cubic Ca₂AuP (Fm3̄m) by DFT (LDA) => unit-cell volume 337.8 Å³, number of formula units Z 4, volume per atom 21.11 Å³
tetragonal LiNaMoO₄ (I4̄) by PET-MAD-S 1.6 (machine-learned potential) => cell volume 222.3 Å³, number of formula units Z 2, volume per atom 15.88 Å³
orthorhombic Ta₂Nb₃Ge (Cmmm) by DFT-PBEsol => unit-cell volume 204.8 Å³, number of formula units Z 2, volume per atom 17.06 Å³
monoclinic SnGeTeSe (P2₁/m) by r²SCAN+rVV10 => conventional cell volume (8 atoms) 219.9 Å³
CdHgSeS (Cc) by DFT-PBEsol => conventional cell volume 427.1 Å³, number of formula units Z 4, volume per atom 26.69 Å³
tetragonal HfCd₈Sn₃Ge₄P₁₆ (I4̄) by r²SCANh => unit cell volume (Z = 2) 1525 Å³, volume per atom 23.83 Å³
cubic NiAg₇ (Fm3̄m) by DFT-r2SCAN => conventional cell volume (Z = 4) 525.0 Å³
CdHg3Se4 (P-43m) by DFT-PBEsol => unit cell volume 230.6 Å³, number of atoms in the cell 8
monoclinic HfSn₇B₄N₄ (Cm) by PET-OMat-S (machine-learned potential) => cell volume V (Z = 2) 551.9 Å³
Ti4N4SO (Cm) by DFT-PBEsol => conventional cell volume (20 atoms) 332.1 Å³
tetragonal WPt₄Ir₃ (I4/mmm) by DFT-r2SCAN => conventional cell volume (16 atoms) 238.4 Å³
rhombohedral Zn₅S₂Se₂Te (R3m) by HISS => volume of the conventional unit cell (hexagonal axes) 675.4 Å³, number of atoms in the cell 30
MgZn11Ga (C2/m) by DFT-r2SCAN => unit cell volume (Z = 2) 396.2 Å³
cubic Yb₇LuPd₈ (Pm3̄m) by DFT-r2SCAN => unit cell volume (Z = 1) 330.4 Å³, volume per atom 20.65 Å³
tetragonal DyCo₄P₂ (P4₂/mnm) by DFT-PBE => unit cell volume (Z = 2) 176.4 Å³
dolomite calcium magnesium dicarbonate (R3̄) by DFT-HSE06 => volume of the unit cell (hexagonal axes, 30 atoms) 322.2 Å³